{"compound": "AgMn5As2", "space_group": "I4/mmm, #139", "method": "r²SCAN+rVV10", "conventional cell volume [Å³]": 248.2, "number of formula units Z": 2}
{"compound": "OsLaSi3", "space_group": "I4mm, #107", "method": "LAK", "conventional cell volume (Z = 2) [Å³]": 184.8}
{"compound": "Nb2Ti", "space_group": "Cmcm, #63", "method": "r2SCAN", "conventional cell volume [Å³]": 211.8, "number of formula units Z": 4}
{"compound": "HgAlCl4", "space_group": "P-1", "method": "r²SCAN+rVV10", "conventional cell volume (Z = 2) [Å³]": 317.3}
{"compound": "Ce2PtRh5B2", "space_group": "I4/mmm", "method": "PBEsol", "conventional cell volume (20 atoms) [Å³]": 297.4}
{"compound": "mercury monoxide", "space_group": "R-3, #148", "method": "r²SCAN+rVV10", "conventional cell volume (hexagonal axes) [Å³]": 673.6, "number of formula units Z": 18, "volume per atom [Å³]": 18.71}
{"compound": "GaPt2Y", "space_group": "Pnma, #62", "method": "PBE", "conventional cell volume [Å³]": 296.8, "number of atoms in the cell": 16}
{"compound": "Pb2LaNbO6", "space_group": "C2/m", "method": "PBE", "conventional cell volume [Å³]": 317.2, "number of atoms in the cell": 20}